{"compound": "trigonal In6P3NSb2", "space_group": "P3m1", "method": "PBEsol", "unit cell volume [Å³]": 317.1, "number of formula units Z": 1}
{"compound": "red zinc diphosphide", "method": "PET-OMat-S (machine-learned potential)", "unit cell volume [Å³]": 485.0, "number of atoms in the cell": 24}
{"compound": "NiZnTi2O6", "space_group": "R3", "method": "PBEsol", "unit cell volume (hexagonal axes, 30 atoms) [Å³]": 300.7}
{"compound": "orthorhombic HfIr2Ga", "space_group": "Fmmm", "method": "SOGGA", "unit cell volume (Z = 4) [Å³]": 243.4}
{"compound": "hexagonal VMoC2", "space_group": "P6_3/mmc", "method": "r2SCAN", "unit cell volume [Å³]": 76.88, "number of formula units Z": 2}
{"compound": "cubic TiGe", "space_group": "Fm-3m", "method": "MACE-MPA-0 (machine-learned potential)", "unit cell volume [Å³]": 135.8, "number of atoms in the cell": 8, "volume per atom [Å³]": 16.97}
{"compound": "tetragonal BaSrF4", "space_group": "P4/mmm", "method": "PET-MAD-S 1.6 (machine-learned potential)", "unit cell volume [Å³]": 107.6, "number of atoms in the cell": 6}
{"compound": "trigonal bismuth arsenate (BiAsO4)", "space_group": "P3_121", "method": "PBE", "unit cell volume (18 atoms) [Å³]": 314.6}
{"compound": "rhombohedral CaAgTeI", "space_group": "R-3m", "method": "r²SCAN+D3(BJ)", "unit cell volume (hexagonal axes) [Å³]": 771.8, "number of formula units Z": 6}
{"compound": "hexagonal VNiSi", "space_group": "P6_3/mmc", "method": "HSE06", "unit cell volume [Å³]": 70.19, "number of formula units Z": 2, "volume per atom [Å³]": 11.70}
{"compound": "tetragonal Cd2SiS4", "space_group": "I-42m", "method": "LDA", "unit cell volume [Å³]": 323.0, "number of atoms in the cell": 14}
{"compound": "trigonal lead germanate (Pb5Ge3O11)", "space_group": "P3", "method": "vdW-DF3-opt2", "unit cell volume [Å³]": 981.0, "number of formula units Z": 3}
{"compound": "monoclinic Na2PbVCl8", "space_group": "P2/m", "method": "r²SCAN+U+rVV10", "unit cell volume (Z = 1) [Å³]": 300.0}
{"compound": "hexagonal Cd3BAsO3", "space_group": "P6_3/mmc", "method": "SevenNet-l3i5 (machine-learned potential)", "unit cell volume (Z = 2) [Å³]": 250.9}
{"compound": "GaB5N6", "space_group": "P-62m", "method": "r²SCAN+rVV10", "unit cell volume [Å³]": 114.2, "number of atoms in the cell": 12}
{"compound": "tetragonal Cd5S2SeTe2", "space_group": "I-4m2", "method": "Stillinger-Weber (force field)", "unit cell volume [Å³]": 576.8, "number of atoms in the cell": 20}
{"compound": "tetragonal lanthanum copper oxytelluride (LaCuOTe)", "space_group": "P4/nmm", "method": "LDA", "unit cell volume (8 atoms) [Å³]": 151.9, "volume per atom [Å³]": 18.99}
{"compound": "L12 PtNi3", "method": "PBEsol", "unit cell volume (Z = 1) [Å³]": 46.68}
{"compound": "tetragonal V3Pt5C2", "space_group": "P4/mbm", "method": "PBE", "unit cell volume [Å³]": 271.2, "number of atoms in the cell": 20}
{"compound": "monoclinic ZrNb3Rh6", "space_group": "P2_1/m", "method": "r2SCAN", "unit cell volume [Å³]": 311.4, "number of formula units Z": 2}
{"compound": "fcc Ca", "space_group": "Fm-3m", "method": "rev-vdW-DF2", "unit cell volume [Å³]": 162.4, "number of atoms in the cell": 4}
{"compound": "hexagonal NaLiTlMgSbSe4", "space_group": "P6_3mc", "method": "r2SCAN", "unit cell volume [Å³]": 457.9, "number of atoms in the cell": 18}
{"compound": "tetragonal LaCu2Sn2", "space_group": "P4/nmm", "method": "r2SCAN", "unit cell volume (Z = 2) [Å³]": 214.7}
{"compound": "tetragonal Ti4IrAu", "space_group": "P4/mmm", "method": "LDA", "unit cell volume [Å³]": 92.06, "number of formula units Z": 1}